First-principles data

## rhombohedral Ag3MgSn [R-3m, rhombohedral]
r²SCAN+rVV10 results
unit-cell volume (hexagonal axes): 557.4 Å³
number of atoms in the cell: 30

## CdSnSTe [I-4m2]
AM05 results
unit-cell volume: 409.5 Å³
number of atoms in the cell: 16
volume per atom: 25.60 Å³

## rhombohedral Hf2MnV3 [R-3m, rhombohedral]
r2SCAN results
unit-cell volume (hexagonal axes, 18 atoms): 279.2 Å³

## monoclinic BaO5Sr4 [C2/m, monoclinic]
r2SCAN results
unit-cell volume: 359.7 Å³
number of formula units Z: 2

## orthorhombic Ga2O5Sr2 [Pbca, orthorhombic]
r²SCAN+rVV10 results
unit-cell volume: 995.0 Å³
number of atoms in the cell: 72
volume per atom: 13.82 Å³

## BN [P-6m2]
rev-vdW-DF2 results
unit-cell volume: 35.36 Å³
number of atoms in the cell: 4

## orthorhombic BrCl3Na4 [Amm2, orthorhombic]
HSE06 results
unit-cell volume: 523.5 Å³
number of formula units Z: 2

## orthorhombic AlCrF7Tl [Cmcm, orthorhombic]
r²SCAN+rVV10 results
unit-cell volume (Z = 4): 560.4 Å³

## LaNbB4 [P6/mmm]
LDA results
unit-cell volume: 64.65 Å³
number of atoms in the cell: 6

## trigonal BiHgITe [P3m1, trigonal]
r²SCAN+rVV10 results
unit-cell volume: 163.0 Å³
number of atoms in the cell: 4

## tetragonal Fe4Hf3V [P4/mmm, tetragonal]
N12 results
unit-cell volume: 111.8 Å³
number of formula units Z: 1

## monoclinic As2Ca3O8 [C2/c, monoclinic]
r2SCAN results
unit-cell volume: 653.1 Å³
number of formula units Z: 4
volume per atom: 12.56 Å³

## hexagonal Ba3N3Re [P63/m, hexagonal]
r2SCAN results
unit-cell volume (14 atoms): 333.9 Å³

## tetragonal As2CaOs2 [I4/mmm, tetragonal]
PET-OMat-S (machine-learned potential) results
unit-cell volume: 187.6 Å³
number of atoms in the cell: 10
volume per atom: 18.76 Å³

## monoclinic AgCuF6Zn [C2/c, monoclinic]
r²SCAN+U results
unit-cell volume: 457.6 Å³
number of atoms in the cell: 36

## Fe3Co3Pt2 [Fmmm]
SevenNet-l3i5 (machine-learned potential) results
unit-cell volume: 397.4 Å³
number of atoms in the cell: 32
volume per atom: 12.42 Å³

## TaWMoP3 [P3m1]
PET-OMAD-S (machine-learned potential) results
unit-cell volume (6 atoms): 87.35 Å³

## monoclinic AuBaBiSe3 [P21/m, monoclinic]
PET-MAD-S 1.6 (machine-learned potential) results
unit-cell volume (Z = 2): 355.5 Å³

## TlBaLaF6 [P-6]
r2SCAN results
unit-cell volume (9 atoms): 153.1 Å³

## orthorhombic AlGaNbTi [Pmmm, orthorhombic]
optB86b-vdW results
unit-cell volume (Z = 1): 63.90 Å³
volume per atom: 15.98 Å³

## cubic GaS8W4 [F-43m, cubic]
PET-OMAD-S (machine-learned potential) results
unit-cell volume (52 atoms): 903.3 Å³
volume per atom: 17.37 Å³

## rhombohedral F3LiV [R3c, rhombohedral]
r²SCAN+U results
unit-cell volume (hexagonal axes): 326.4 Å³
number of formula units Z: 6

## Fe4Ni [Fmmm]
EAM (force field) results
unit-cell volume (Z = 4): 229.2 Å³

## trigonal CuLuS2 [P3m1, trigonal]
HSE06+D3 results
unit-cell volume: 75.84 Å³
number of atoms in the cell: 4

## cubic CdFeNi4 [F-43m, cubic]
r2SCAN results
unit-cell volume: 297.6 Å³
number of atoms in the cell: 24

## orthorhombic Ag2O4P [Fddd, orthorhombic]
r2SCAN results
unit-cell volume (Z = 8): 717.9 Å³
volume per atom: 12.82 Å³

## rhombohedral CrNiO6Ti2 [R3, rhombohedral]
PBE+U results
unit-cell volume (hexagonal axes, 30 atoms): 314.7 Å³

## Ca2CrRuO6 [P21/c]
r2SCAN results
unit-cell volume (Z = 2): 219.8 Å³
volume per atom: 10.99 Å³

## cubic CoNiSi [F-43m, cubic]
PBEsol results
unit-cell volume (Z = 4): 147.2 Å³

## HfO4Zr [P-4m2, tetragonal]
SevenNet-0 (machine-learned potential) results
unit-cell volume: 68.96 Å³
number of atoms in the cell: 6

## monoclinic Al7Ga2InP10 [Pm, monoclinic]
GFN1-xTB (tight binding) results
unit-cell volume (20 atoms): 441.8 Å³

## orthorhombic Ga3RhV12 [Pmmm, orthorhombic]
r2SCAN results
unit-cell volume (16 atoms): 215.7 Å³